Within r2SCAN+rVV10 and r2SCAN, monoclinic Al5CuTe8 (C2) is found to have a maximum longitudinal piezoelectric coefficient e_33* of 0.06 C m⁻², a maximum longitudinal piezoelectric strain coefficient of 1.0 pC/N, a maximum shear piezoelectric coefficient d of 2.3 pC/N, a magnitude of the hydrostatic piezoelectric coefficient d_h of 0.1 pC/N, a maximum longitudinal piezoelectric voltage coefficient of 11.4 mV m/N and a highest thickness coupling coefficient k_t² of 0.1 %.

Within DFT-PBEsol, tetragonal AlCuNi2 (P4/mmm) (remark: without LO-TO splitting) is found to have a maximum zone-center phonon frequency (no LO-TO splitting) of 331 1/cm.

monoclinic SnU2S6 (C2/m) was studied in r2SCAN+rVV10, where its magnitude of the U spin magnetic moment with spin-orbit coupling equals 1.12 μ_B.

An Al_Zn center in triclinic BaZnP2O7 (barium zinc pyrophosphate) (P-1) (optimal growth conditions for forming the defect) was studied in r2SCAN with HSE06 band edges, where its formation energy with the Fermi level at midgap equals 0.12 eV.

tetragonal Cu2Pd4Mg2B (I4/mmm) was studied in DFT-r2SCAN, where its C11 equals 234 GPa, its C12 equals 99.6 GPa, its C13 equals 110 GPa, its C33 equals 185 GPa, its C44 equals 33.6 GPa and its C66 equals 38.3 GPa.

Within DFT-r2SCAN, NbFeP2 (Pnma) is found to have a Nb-4d N(E_F) per eV per Nb atom of 0.57, a Fe-3d N(E_F) per eV per Fe atom of 0.89 and a P-3p N(E_F) per eV per P atom of 0.11.

hexagonal In4NiCuAg2 (P-6m2) (superlattice, 2/2 stacking) was studied in DFT-HSE06, where its ΔE_f equals 0.03 eV per atom.

Within r2SCAN+U, DyFeO3 (Pnma) is found to have a vibrational Helmholtz free energy at 50 K of 61 meV/atom, a vibrational Helmholtz free energy at 100 K of 60 meV/atom, a vibrational Helmholtz free energy at 200 K of 50 meV/atom, a vibrational Helmholtz free energy at 298 K of 33 meV/atom, a vibrational Helmholtz free energy at 600 K of -57 meV/atom and a vibrational Helmholtz free energy at 1000 K of -232 meV/atom.